Computed values

SbSe$_2$ in C2/m, #12, at a temperature of 300 K | r²SCAN+rVV10 | size of cubic forces relative to harmonic forces in per cent for classical thermal motion: 18 | percentage of the inverse lifetime of heat-carrying phonons due to four-phonon collisions: 11 | coherences' conductivity κ$_C$ as a percentage of total lattice thermal conductivity: 9
yttrium scandate (YScO$_3$) in R$\bar{3}$, #148, at a temperature of 300 K | DFT-r2SCAN | size of cubic forces relative to harmonic forces in per cent for classical thermal motion: 14 | percentage of the inverse lifetime of heat-carrying phonons due to four-phonon collisions: 3 | coherences' conductivity κ$_C$ as a percentage of total lattice thermal conductivity: 4
NaSr2IO6 in P21/c, at 600 K | DFT-r2SCAN | size of cubic forces relative to harmonic forces in per cent for classical thermal motion: 19 | percentage of the inverse lifetime of heat-carrying phonons due to four-phonon collisions: 20 | coherences' conductivity κ$_C$ as a percentage of total lattice thermal conductivity: 32
Sr6InCr(BO3)6 in R-3, at 600 K | r²SCAN+U | size of cubic forces relative to harmonic forces in per cent for classical thermal motion: 19 | percentage of the inverse lifetime of heat-carrying phonons due to four-phonon collisions: 13 | coherences' conductivity κ$_C$ as a percentage of total lattice thermal conductivity: 33
Ba3MnHf2O9 in P-3m1, at 600 K | r²SCAN+U | size of cubic forces relative to harmonic forces in per cent for classical thermal motion: 19 | percentage of the inverse lifetime of heat-carrying phonons due to four-phonon collisions: 9 | coherences' conductivity κ$_C$ as a percentage of total lattice thermal conductivity: 14
Ba2MgS3 in Pnma, at 300 K | r²SCAN+rVV10 | size of cubic forces relative to harmonic forces in per cent for classical thermal motion: 19 | percentage of the inverse lifetime of heat-carrying phonons due to four-phonon collisions: 5 | coherences' conductivity κ$_C$ as a percentage of total lattice thermal conductivity: 6
Be$_2$(BO$_3$)F in R$\bar{3}$c, #167, at a temperature of 300 K | DFT-r2SCAN | size of cubic forces relative to harmonic forces in per cent for classical thermal motion: 13
Ag$_2$Mn$_3$S$_6$ in C2/m, #12, at a temperature of 300 K | DFT-r2SCAN | size of cubic forces relative to harmonic forces in per cent for classical thermal motion: 22 | percentage of the inverse lifetime of heat-carrying phonons due to four-phonon collisions: 29 | coherences' conductivity κ$_C$ as a percentage of total lattice thermal conductivity: 35
ordered Ba$_{0.5}$Sr$_{0.5}$Al$_2$O$_4$ in Imm2, #44, at a temperature of 300 K | DFT-r2SCAN | size of cubic forces relative to harmonic forces in per cent for classical thermal motion: 15 | percentage of the inverse lifetime of heat-carrying phonons due to four-phonon collisions: 10 | coherences' conductivity κ$_C$ as a percentage of total lattice thermal conductivity: 11
ordered Mg$_{0.5}$Cd$_{0.25}$Zn$_{0.25}$O in I$\bar{4}$2m, #121, at a temperature of 300 K | DFT-r2SCAN | size of cubic forces relative to harmonic forces in per cent for classical thermal motion: 20 | percentage of the inverse lifetime of heat-carrying phonons due to four-phonon collisions: 7 | coherences' conductivity κ$_C$ as a percentage of total lattice thermal conductivity: 1
Li$_2$CoGeS$_4$ in Pc, #7, at a temperature of 300 K | DFT-r2SCAN | size of cubic forces relative to harmonic forces in per cent for classical thermal motion: 20 | percentage of the inverse lifetime of heat-carrying phonons due to four-phonon collisions: 10 | coherences' conductivity κ$_C$ as a percentage of total lattice thermal conductivity: 1
BaAg$_2$SnS$_4$ in I222, #23, at a temperature of 300 K | DFT-r2SCAN | size of cubic forces relative to harmonic forces in per cent for classical thermal motion: 22 | percentage of the inverse lifetime of heat-carrying phonons due to four-phonon collisions: 26 | coherences' conductivity κ$_C$ as a percentage of total lattice thermal conductivity: 19